First-principles data

Ba3MnRu2O9 [P-3m1], 99Ru Mössbauer spectrum by r2SCAN => Ru Mössbauer isomer shift with respect to ruthenium metal -0.03 mm/s, eQV_zz(Ru) -0.04 mm/s, zz component of the Ru electric-field-gradient tensor in its principal axis system -0.52 ×10²¹ V/m², quadrupole asymmetry parameter for ruthenium 0.00
La3RuGa [Pnma], 99Ru nuclear gamma resonance (NGR) spectrum by r2SCAN => Ru Mössbauer isomer shift with respect to ruthenium metal 0.10 mm/s, eQV_zz(Ru) 1.09 mm/s, zz component of the Ru electric-field-gradient tensor in its principal axis system 14.0 ×10²¹ V/m², quadrupole asymmetry parameter for ruthenium 1